crystal & space group & experiment & functional & result \\
\hline
NaAlGe & P4/nmm, No. 129 & Sommerfeld coefficient 0.441 mJ/(mol K²) (heat capacity) & PBEsol with the coupling to phonons & Sommerfeld coefficient γ 1.75 mJ/(mol K²) \\
LuAgMgS₃ & P3m1, No. 156 & - & r2SCAN, harmonic & ratio of the lowest phonon gap's upper edge to its lower (1 if there is no gap) by r2SCAN 1; zero-point energy by r2SCAN 33.1 meV per atom; vibrational entropy at 298 K by r2SCAN 210.0 J/(mol K) \\
LuCuS2 & P3m1 & - & r2SCAN, harmonic, at constant volume & harmonic heat capacity at 298 K by r2SCAN 92.0 J/(mol K) \\
CaPt & Pm-3m, No. 221 & - & PBEsol, harmonic, at constant volume & harmonic heat capacity at 298 K by PBEsol 47.8 J/(mol K) \\
antifluorite K2O & Fm-3m & heat capacity 77.4 J/(mol K) (298.15 K), standard entropy 98.3 J/(mol K) (cubic C1 type, 298 K) & DFT (PBEsol) & mean linear thermal expansion coefficient at 300 K 32.32 10⁻⁶/K; mean Grüneisen parameter at 300 K 1.646; heat capacity at constant pressure at 300 K 74.07 J/(mol K); entropy at 298.15 K 102.60 J/(mol K) \\
Hf6NiBe22 & Fm-3m & - & a learned potential, harmonic, at constant volume, on a structure that the potential relaxed and DFT didn't & harmonic heat capacity at 298 K by a learned potential 525 J/(mol K) \\
zinc-blende GeC & - & - & DFT-LDA & mean linear thermal expansion coefficient at 300 K 3.273 10⁻⁶/K; mean Grüneisen parameter at 300 K 0.825; heat capacity at constant pressure at 300 K 32.60 J/(mol K); entropy at 298.15 K 28.16 J/(mol K) \\
Ba₂Ni₃C₆ & P-3m1, No. 164 & - & PET-OMat, harmonic (on a structure that the potential relaxed and DFT didn't) & ratio of the lowest phonon gap's upper edge to its lower (1 if there is no gap) by a learned potential 1; zero-point energy by a learned potential 93.6 meV per atom; vibrational entropy at 298 K by a learned potential 254 J/(mol K); harmonic heat capacity at 298 K by a learned potential 182 J/(mol K) \\
cubic SrF₂ & Fm-3m, No. 225 & linear thermal expansion coefficient 18.4 10⁻⁶/K (293 K), Grüneisen parameter 1.62 (298 K, from thermal expansion, thermal and elastic data), heat capacity 69.9 J/(mol K) (295 K), standard entropy 82.1 J/(mol K) (298 K) & DFT (PBEsol) & lowest optical phonon at the zone centre (negative if imaginary) 216.6 cm⁻¹; mean linear thermal expansion coefficient at 300 K 17.83 10⁻⁶/K; mean Grüneisen parameter at 300 K 1.683; heat capacity at constant pressure at 300 K 69.78 J/(mol K); entropy at 298.15 K 82.05 J/(mol K) \\
AlBNP & R3m, No. 160 & - & PET-OMAD-S (machine-learned potential) & entropy at 298.15 K 44.84 J/(mol K) \\
NbSiAs & P4/nmm, No. 129 & - & PBEsol, quasi-harmonic to first order, at constant pressure & heat capacity at constant pressure at 300 K by PBEsol 67.2 J/(mol K) \\
Cs4MnZr2Cl12 & R-3m & - & a learned potential, quasi-harmonic to first order, at constant pressure, on a structure that the potential relaxed and DFT didn't & heat capacity at constant pressure at 300 K by a learned potential 481 J/(mol K) \\
ScCuAs2 & P4/nmm & - & a learned potential, harmonic, on a structure that the potential relaxed and DFT didn't & ratio of the lowest phonon gap's upper edge to its lower (1 if there is no gap) by a learned potential 1; zero-point energy by a learned potential 30.8 meV per atom; vibrational entropy at 298 K by a learned potential 130.8 J/(mol K) \\
B2 RhAl & - & - & DFT (PBEsol) & mean linear thermal expansion coefficient at 300 K 8.628 10⁻⁶/K; mean Grüneisen parameter at 300 K 1.948; heat capacity at constant pressure at 300 K 45.42 J/(mol K); entropy at 298.15 K 49.82 J/(mol K) \\
KNbB₂O₆ & Cc, No. 9 & - & PBEsol, harmonic & ratio of the lowest phonon gap's upper edge to its lower (1 if there is no gap) by PBEsol 1.25; zero-point energy by PBEsol 92.9 meV per atom; vibrational entropy at 298 K by PBEsol 196 J/(mol K) \\
Tl2Bi2TeSe3 & Cm & - & DFT (PBEsol) & mean linear thermal expansion coefficient at 300 K 20.02 10⁻⁶/K; mean Grüneisen parameter at 300 K 1.722; heat capacity at constant pressure at 300 K 202.72 J/(mol K); entropy at 298.15 K 416.00 J/(mol K) \\